Q: What does r²SCAN+rVV10 give for hexagonal La10Bi3Te3 in #189?
A: The electrons per atom (filled shells, La 5d) is 2.3, the band centre from the Fermi level (filled shells, La 5d) is -1.63 eV, the electrons per atom (filled shells, La 4f) is 0.1, the band centre from the Fermi level (filled shells, La 4f) is -1.60 eV, the electrons per atom (filled shells, Bi 6s) is 1.5 and the band centre from the Fermi level (filled shells, Bi 6s) is -10.94 eV.

Task: estimate the r²SCAN result for tetragonal Hf2PdAl in #129.
Answer: electrons per atom (filled shells, Hf 5d) 3.0, band centre from the Fermi level (filled shells, Hf 5d) -1.89 eV, electrons per atom (filled shells, Pd 4d) 9.2, band centre from the Fermi level (filled shells, Pd 4d) -3.85 eV, electrons per atom (filled shells, Al 3p) 2.4 and band centre from the Fermi level (filled shells, Al 3p) -2.79 eV

Task: estimate the r²SCAN+rVV10 result for monoclinic C8H12Ag2FeN4O2S2 in #14.
Answer: electrons per atom (filled shells, Ag 4d) 9.7, band centre from the valence band top (filled shells, Ag 4d) -4.09 eV, electrons per atom (filled shells, Fe 3d) 6.5, band centre from the valence band top (filled shells, Fe 3d) -1.04 eV, electrons per atom (filled shells, C 2p) 3.0 and band centre from the valence band top (filled shells, C 2p) -5.61 eV

Task: estimate the r²SCAN result for orthorhombic TaV6Ru5 in #71.
Answer: electrons per atom (filled shells, Ta 5d) 4.3, band centre from the Fermi level (filled shells, Ta 5d) -2.55 eV, electrons per atom (filled shells, V 3d) 3.8, band centre from the Fermi level (filled shells, V 3d) -2.60 eV, electrons per atom (filled shells, Ru 4d) 7.3 and band centre from the Fermi level (filled shells, Ru 4d) -3.54 eV

Q: What does r²SCAN+rVV10 give for C16H14N4O in P21?
A: The electrons per atom (filled shells, N 2p) is 3.2 and the band centre from the valence band top (filled shells, N 2p) is -4.28 eV.

Task: estimate the r²SCAN result for trigonal LiBa3Tc2O9 in #164.
Answer: electrons per atom (filled shells, Ba 5p) 5.9, band centre from the Fermi level (filled shells, Ba 5p) -11.99 eV, electrons per atom (filled shells, Tc 4d) 4.5, band centre from the Fermi level (filled shells, Tc 4d) -5.14 eV, electrons per atom (filled shells, O 2p) 5.0 and band centre from the Fermi level (filled shells, O 2p) -3.80 eV

Task: estimate the r²SCAN result for Ni4ZnSb in C2/m.
Answer: electrons per atom (filled shells, Sb 5p) 3.7 and band centre from the Fermi level (filled shells, Sb 5p) -5.39 eV

Q: What does r²SCAN give for Ag3SnF8 in C222?
A: The electrons per atom (filled shells, Ag 4d) is 9.7, the band centre from the Fermi level (filled shells, Ag 4d) is -1.84 eV, the electrons per atom (filled shells, Sn 5s) is 0.5, the band centre from the Fermi level (filled shells, Sn 5s) is -8.06 eV, the electrons per atom (filled shells, Sn 5p) is 0.7 and the band centre from the Fermi level (filled shells, Sn 5p) is -5.85 eV.

Task: estimate the r²SCAN+rVV10 result for monoclinic Rb2ThPuS4 in #10.
Answer: electrons per atom (filled shells, Pu 5f) 5.6, band centre from the Fermi level (filled shells, Pu 5f) -0.74 eV, electrons per atom (filled shells, S 3p) 4.7 and band centre from the Fermi level (filled shells, S 3p) -4.12 eV

Task: estimate the r²SCAN+rVV10 result for orthorhombic BaPd2Bi in #59.
Answer: electrons per atom (filled shells, Bi 6p) 3.9 and band centre from the Fermi level (filled shells, Bi 6p) -2.98 eV

Q: What does r²SCAN give for hexagonal ZrMn6Ge6 in #191?
A: The electrons per atom (filled shells, Ge 4p) is 2.9 and the band centre from the Fermi level (filled shells, Ge 4p) is -3.84 eV.

Q: What does r²SCAN give for hexagonal BaPd2Ga in #194?
A: The electrons per atom (filled shells, Ga 4p) is 2.4 and the band centre from the Fermi level (filled shells, Ga 4p) is -2.71 eV.

Q: What does r²SCAN give for monoclinic La11Cu4Si6 in #12?
A: The electrons per atom (filled shells, La 5d) is 2.2, the band centre from the Fermi level (filled shells, La 5d) is -1.77 eV, the electrons per atom (filled shells, La 4f) is 0.1, the band centre from the Fermi level (filled shells, La 4f) is -1.36 eV, the electrons per atom (filled shells, Cu 3d) is 9.6 and the band centre from the Fermi level (filled shells, Cu 3d) is -3.37 eV.

Q: What does r²SCAN give for hexagonal Zr3NiRhCuAl3 in #174?
A: The electrons per atom (filled shells, Zr 4d) is 3.0, the band centre from the Fermi level (filled shells, Zr 4d) is -2.33 eV, the electrons per atom (filled shells, Ni 3d) is 8.9, the band centre from the Fermi level (filled shells, Ni 3d) is -2.33 eV, the electrons per atom (filled shells, Rh 4d) is 8.3 and the band centre from the Fermi level (filled shells, Rh 4d) is -3.29 eV.

Task: estimate the r²SCAN result for tetragonal U2RuGa8 in #123.
Answer: electrons per atom (filled shells, Ga 4s) 1.0, band centre from the Fermi level (filled shells, Ga 4s) -6.14 eV, electrons per atom (filled shells, Ga 4p) 1.8 and band centre from the Fermi level (filled shells, Ga 4p) -3.08 eV

Q: What does r²SCAN give for La2Ni4In5 in Fmmm?
A: The electrons per atom (filled shells, La 5d) is 2.1, the band centre from the Fermi level (filled shells, La 5d) is -2.13 eV, the electrons per atom (filled shells, La 4f) is 0.2, the band centre from the Fermi level (filled shells, La 4f) is -1.39 eV, the electrons per atom (filled shells, Ni 3d) is 8.9 and the band centre from the Fermi level (filled shells, Ni 3d) is -1.62 eV.

Task: estimate the r²SCAN+rVV10 result for triclinic C19H15N3 in #2.
Answer: electrons per atom (filled shells, C 2p) 2.8, band centre from the valence band top (filled shells, C 2p) -4.86 eV, electrons per atom (filled shells, H 1s) 0.7, band centre from the valence band top (filled shells, H 1s) -5.67 eV, electrons per atom (filled shells, N 2p) 3.4 and band centre from the valence band top (filled shells, N 2p) -4.48 eV

Task: estimate the r²SCAN+rVV10 result for BiInSn2S5 in Cmc21.
Answer: electrons per atom (filled shells, Sn 5s) 1.9, band centre from the valence band top (filled shells, Sn 5s) -5.37 eV, electrons per atom (filled shells, Sn 5p) 1.6, electrons per atom (filled shells, S 3p) 4.6 and band centre from the valence band top (filled shells, S 3p) -2.75 eV

Task: estimate the r²SCAN+U result for triclinic SrLa2Co3O9 in #2.
Answer: electrons per atom (filled shells, La 5d) 1.1, band centre from the Fermi level (filled shells, La 5d) -3.08 eV, electrons per atom (filled shells, La 4f) 0.2, band centre from the Fermi level (filled shells, La 4f) -2.10 eV, electrons per atom (filled shells, Co 3d) 7.0 and band centre from the Fermi level (filled shells, Co 3d) -3.64 eV

Q: What does r²SCAN give for tetragonal CeBiPuO2 in #107?
A: The electrons per atom (filled shells, Ce 5d) is 1.5, the band centre from the Fermi level (filled shells, Ce 5d) is -4.35 eV, the electrons per atom (filled shells, Ce 4f) is 1.1, the band centre from the Fermi level (filled shells, Ce 4f) is -0.74 eV, the electrons per atom (filled shells, Bi 6s) is 1.6 and the band centre from the Fermi level (filled shells, Bi 6s) is -10.55 eV.

Q: What does r²SCAN+rVV10 give for orthorhombic PbCdOF2 in #63?
A: The electrons per atom (filled shells, Pb 6s) is 1.8, the band centre from the valence band top (filled shells, Pb 6s) is -5.28 eV, the electrons per atom (filled shells, Pb 6p) is 0.9, the band centre from the valence band top (filled shells, Pb 6p) is -3.00 eV, the electrons per atom (filled shells, Cd 4d) is 9.9 and the band centre from the valence band top (filled shells, Cd 4d) is -6.67 eV.

Task: estimate the r²SCAN+U result for Ce2NpO6 in P-3m1.
Answer: electrons per atom (filled shells, Ce 5d) 1.3, band centre from the valence band top (filled shells, Ce 5d) -3.98 eV, electrons per atom (filled shells, Ce 4f) 0.8, band centre from the valence band top (filled shells, Ce 4f) -2.41 eV, electrons per atom (filled shells, Np 6d) 1.3 and band centre from the valence band top (filled shells, Np 6d) -4.12 eV

Task: estimate the r²SCAN+rVV10 result for monoclinic La6RhSe5 in #12.
Answer: electrons per atom (filled shells, Se 4p) 4.5 and band centre from the Fermi level (filled shells, Se 4p) -4.17 eV

Task: estimate the r²SCAN result for tetragonal LaScGa6 in #123.
Answer: electrons per atom (filled shells, Ga 4s) 1.2, band centre from the Fermi level (filled shells, Ga 4s) -5.87 eV, electrons per atom (filled shells, Ga 4p) 1.9 and band centre from the Fermi level (filled shells, Ga 4p) -3.22 eV